Within HSE06, a pair made of a magnesium atom occupying a silicon lattice site and a magnesium atom occupying a silicon lattice site in beta-Si3N4 (space group P6_3/m, #176) is found to have a complex binding energy ((Mg_Si-Mg_Si)′′ from Mg_Si′ + Mg_Si′, > 0 is attractive) of 0.25 eV and a complex binding energy ((Mg_Si-Mg_Si)′′′ from Mg_Si′′ + Mg_Si′, > 0 is attractive) of -0.66 eV.
Al on Si's site next to P on Si's site in 3C-SiC (space group F-43m) was studied in HSE06, where its complex binding energy ((Al_Si-P_Si)^{×} from Al_Si′ + P_Si^{•}, > 0 is attractive) equals 0.49 eV.
A pair made of a rhenium atom occupying a tungsten lattice site and a missing tungsten atom in tungstenite (WS2) (space group P6_3/mmc, #194) was studied in r2SCAN (remark: the donor level of Re_W is probably too deep), where its complex binding energy ((Re_W-v_W)^{×} from Re_W^{•} + v_W′, > 0 is attractive) equals 0.51 eV, its complex binding energy ((Re_W-v_W)′ from Re_W^{•} + v_W′′, > 0 is attractive) equals 1.14 eV and its complex binding energy ((Re_W-v_W)′′ from Re_W^{×} + v_W′′, > 0 is attractive) equals 1.29 eV.
A pair made of a lithium atom occupying a zinc lattice site and a fluorine interstitial defect in monoclinic InGaZnO4 (space group P2/m, #10) (chemically ordered alloy) was studied in HSE06 (remark: Li_Zn–F_i(0) can rearrange into a lower defect; Li_Zn–F_i can rearrange into a lower defect; F_i can rearrange into a lower defect), where its complex binding energy ((Li_Zn-F_i)^{×} from Li_Zn^{×} + F_i^{×}, > 0 is attractive) equals 0.64 eV.
A pair made of a carbon atom occupying a nitrogen lattice site and an yttrium atom occupying an aluminum lattice site in AlN was studied in HSE06 (remark: C_N–Y_Al(+4) may not be converged; C_N(+5) may not be converged), where its complex binding energy (Fermi level at the valence band maximum, > 0 is attractive) equals 1.16 eV.
Within r2SCAN, a pair made of a scandium atom occupying a hafnium lattice site and a silicon atom occupying a hafnium lattice site in ordered Hf0.5Zr0.5O2 (space group Pc, #7) (chemically ordered alloy) (remark: some electrons of Sc_Hf–Si_Hf(-3) may be the host's own; some electrons of Si_Hf(-2) may be the host's own) is found to have a complex binding energy ((Sc_Hf-Si_Hf)′′′ from Sc_Hf′ + Si_Hf′′, > 0 is attractive) of -0.13 eV.
Within HSE06, a pair made of a calcium atom occupying a zirconium lattice site and a gallium atom occupying a zirconium lattice site in monoclinic ZrO2 (space group P2_1/c, #14) (remark: the host may rearrange around Ca_Zr–Ga_Zr(-1); the host may rearrange around Ca_Zr(0); a level of Ca_Zr–Ga_Zr may be missing) is found to have a complex binding energy ((Ca_Zr-Ga_Zr)′ from Ca_Zr^{×} + Ga_Zr′, > 0 is attractive) of 1.10 eV.
Within HSE06, a pair made of a gallium atom occupying a tin lattice site and a nitrogen atom occupying an oxygen lattice site in cassiterite (SnO2) (remark: Ga_Sn–N_O(+4) may not be converged; N_O(+4) may not be converged; the host may rearrange around N_O(+4)) is found to have a complex binding energy ((Ga_Sn-N_O)^{••••} from Ga_Sn^{×} + N_O^{••••}, > 0 is attractive) of 4.48 eV.
Within r2SCAN, a pair made of a nitrogen atom occupying an oxygen lattice site and a lithium interstitial defect in α-quartz SiO2 (space group P3_221, #154) (remark: the host may rearrange around N_O–Li_i(-2); some electrons of N_O–Li_i(-2) may be the host's own; the host may rearrange around Li_i(-1)) is found to have a complex binding energy ((N_O-Li_i)′′ from N_O′ + Li_i′, > 0 is attractive) of -0.13 eV.
Within PBE0, Ca on Y's site next to a vacancy of O in cubic Y2O3 (space group Ia-3) is found to have a complex binding energy ((Ca_Y-v_O)^{•} from Ca_Y′ + v_O^{••}, > 0 is attractive) of 0.95 eV, a complex binding energy ((Ca_Y-v_O)^{×} from Ca_Y′ + v_O^{•}, > 0 is attractive) of 0.52 eV and a complex binding energy ((Ca_Y-v_O)′ from Ca_Y′ + v_O^{×}, > 0 is attractive) of 0.09 eV.
Within r2SCAN, a pair made of a germanium atom occupying an aluminum lattice site and a missing oxygen atom in sapphire (Al2O3) (remark: Ge_Al–v_O(-3) can rearrange into a lower defect; Ge_Al–v_O can rearrange into a lower defect; some electrons of Ge_Al(-3) may be the host's own) is found to have a complex binding energy ((Ge_Al-v_O)′′′ from Ge_Al′′′ + v_O^{×}, > 0 is attractive) of 3.47 eV.
Ti on Ga's site next to a vacancy of Ga in beta-Ga2O3 (space group C2/m) was studied in r2SCAN (remark: v_Ga can rearrange into a lower defect), where its complex binding energy ((Ti_Ga-v_Ga)^{•} from Ti_Ga^{•} + v_Ga^{×}, > 0 is attractive) equals 0.30 eV, its complex binding energy ((Ti_Ga-v_Ga)^{×} from Ti_Ga^{•} + v_Ga′, > 0 is attractive) equals 0.83 eV and its complex binding energy ((Ti_Ga-v_Ga)′′ from Ti_Ga^{•} + v_Ga′′′, > 0 is attractive) equals 1.64 eV.